DFT results

Compound, Symmetry, Functional, Remark, Photon energy at which the direct absorption coefficient reaches 1 μm⁻¹ [eV], Theoretical energy difference ΔE (absorption onset minus band gap) [eV], Photon energy at which the direct absorption coefficient reaches 10 μm⁻¹ [eV], α at 589 nm (direct transitions only) [per μm], Theoretical maximum power conversion efficiency of a 0.5 μm thick solar cell from direct absorption [%]
Y₂H₂BrCl₃, P3m1, r2SCAN+rVV10 shifted to the HSE06 gap, -, 5.13, 0.01, 5.23, 0.00, 0.0
PbK₂I₂F₂, I4/mmm, r2SCAN shifted to the HSE06 gap + SOC, -, 3.04, 0.00, 3.71, 0.00, 4.1
C₅H₆N₄OS, C2/c, r2SCAN+rVV10 shifted to the HSE06 gap, -, 3.41, 0.10, 3.56, 0.00, 1.6
CdTlAsCl₆, P312, r2SCAN+rVV10 shifted to the HSE06 gap, -, 3.94, 0.30, 4.08, 0.00, 0.0
SrBaRb₂Br₆, P2₁/c, r2SCAN+rVV10 shifted to the HSE06 gap, -, 5.84, 0.07, 6.57, 0.00, 0.0
SnLi₂Br₄, C2/m, r2SCAN+rVV10 shifted to the HSE06 gap, -, 3.21, 0.17, 3.83, 0.00, 2.6
BeRb₂SiO₄, Fddd, r2SCAN shifted to the HSE06 gap, -, 6.89, 0.79, 8.12, 0.00, 0.0
Rb3CeHo2S6, C2/m, r2SCAN+rVV10 shifted to the HSE06 gap, 4f levels left out, 3.16, 0.23, 5.45, 0.00, 2.6
TbPrH₂Cl₄, P6̄m2, r2SCAN+rVV10 shifted to the HSE06 gap, 4f levels left out, 5.09, 0.00, 5.49, 0.00, 0.0
GaPm₂SbO₇, Imma, r2SCAN shifted to the HSE06 gap, 4f levels left out, 4.39, 0.28, 5.40, 0.00, 0.0
Bi₃O₂F₅, Pnma, r2SCAN shifted to the HSE06 gap, -, 5.08, 0.45, 5.63, 0.00, 0.0
ordered Rb₀.₅K₀.₅S, P6̄2m, r2SCAN+rVV10 shifted to the HSE06 gap, -, 3.73, 1.08, 4.69, 0.00, 2.8
SrBO₃H, P2₁/c, r2SCAN shifted to the HSE06 gap, -, 6.88, 0.66, 7.78, 0.00, 0.0
B8O, Pm, r2SCAN shifted to the HSE06 gap, -, 3.62, 0.75, 4.64, 0.00, 1.1
C₁₄H₇Cl₂FN₂O₃, P1̄, r2SCAN+rVV10 shifted to the HSE06 gap, -, 3.22, 0.02, 3.40, 0.00, 2.7
Na2LiTlCl6, R3, r2SCAN+rVV10 shifted to the HSE06 gap, -, 3.88, 0.05, 4.03, 0.00, 0.1